Calculated properties

crystal, symmetry, system, method, remark, result
Sc₇Pt₂S₂, Imm2, -, r²SCAN, the magnetic order is undecided, largest atomic moment 0.10 μB; magnetisation 0.03 T; size of the spin polarisation at Fermi level 2 %
Ca (001) bonded to HfO₂ (001) (baddeleyite type), -, -, r²SCAN+rVV10, this method failed its lab check, work of separation 1.47 J/m²; work of adhesion (at most twice the metal's surface energy) 1.10 J/m²; contact angle 0 degrees
TaPtGa, F-43m, "Pt vacancy, in the growth that favours it most", r²SCAN with HSE06 band edges, further charges may be stable, formation energy with Fermi level at valence band top (charge 0) 3.40 eV
Mg2ScNpN4, P2/m, -, r²SCAN, -, volume 11.9 Å³/atom
U₄Tc₇Si₆, Im3̄m, -, r²SCAN, -, formation energy -0.60 eV/atom
AgZn₁₄Al, Amm2, -, r²SCAN, -, resistivity times mean free path along worst axis 13.3 ×10⁻¹⁶ Ω m²
InAl₃P₄ (010), Cm, 3.9 Å slab, GGA-PBEsol, -, calculated smallest direct gap 2.236 eV
YCo₅ (101̄1), P6/mmm, "outermost layer half a layer of Co, subsurface Co and YCo₂", r²SCAN, -, outer atoms move out from slab middle (Co) -0.11 Å
BaAlIn2Ge, Imm2, -, PET-OMat-S (machine-learned potential), -, formation energy -0.28 eV/atom
Ca₄H₆BrCl, C2/m, -, DD-RSH-CAM, -, calculated band gap 3.44 eV
ThCo₂, Cmmm, -, r²SCAN, -, formation energy -0.08 eV/atom
K₃Sc₂SbTe₆, C2/m, -, r²SCAN+rVV10, -, quadrupole coupling size (Sb) 42.0 MHz; highest NQR line (Sb) 12.6 MHz
Mn2In2O7, Fd-3m, -, r²SCAN+U, -, electron density of states mass 0.25 m_e; effective density of conduction states at 300 K 3.1e+18 per cm³; distance to the next conduction band of its spin 1.03 eV; distance to the conduction bottom of the other spin 0.37 eV; hole mass 4.3 m_e; hole density of states mass 14 m_e
"TaAs (001) (I4₁md)/MgAg (110) (Pm3̄m) stack, fit 4", -, -, r²SCAN+rVV10, -, shortest distance across 2.70 Å
IrCu5Ga2, Pbam, -, r²SCAN, -, width of hyperbolic range 0.00 eV; mean interband ε2 from 800 to 2500 nm 52
TiMnCu₄Ga₂, P4/mmm, -, r²SCAN, -, shear modulus 44.4 GPa; Young's modulus 120 GPa; Poisson ratio 0.36; density 7.84 g/cm³; hydrostatic bulk modulus 139 GPa; universal anisotropy index 6.9
CsNa₂Fe₃(P₂O₇)₂Cl, C2/c, -, r²SCAN+U, -, magnetic moment 0.00 μB/atom
Mg₂GeO₄, Fd3̄m, -, r²SCAN, -, specific heat at 300 K 0.674 J/(g K)
Ag₂CdSiSe₄, I4̄2m, -, HSE06 with spin–orbit coupling, -, undoped Seebeck coefficient with scattering by density of states (900 K) -749 μV/K
MgZrIrAl (110), F4̄3m, 6.8 Å slab, HSE, doubtful: it includes the strain energy of another functional's geometry, surface energy 1.72 J/m2
ZnInGaTe2Se2, P1, at 300 K, r²SCAN+rVV10, -, lattice thermal conductivity 5.1 W/(m K); isotopically pure lattice thermal conductivity 5.2 W/(m K); lattice thermal conductivity in 100 nm grains 2.6 W/(m K); lattice thermal diffusivity 3.7 mm²/s; isochoric heat capacity 1.38 MJ/(m³ K); heat capacity weighted anharmonic linewidth percent of frequency 1.0
YNiSi, Pnma, -, r²SCAN, -, rms displacement along one axis at 298 K (Y) 0.073 Å; rms displacement along one axis at 298 K (Ni) 0.087 Å; rms displacement along one axis at 298 K (Si) 0.077 Å
CdRhIO6, P-31c, -, r²SCAN shifted to the HSE06 gap, -, refractive index at 589 nm (across c) 2.48; refractive index at 589 nm (along c) 2.11
Sn(SO₃)₂, P2₁/c, -, r²SCAN shifted to the HSE06 gap, -, refractive index at 589 nm (along c) 1.71; refractive index at 589 nm (along b) 1.79; refractive index at 589 nm (perpendicular to the bc plane) 1.82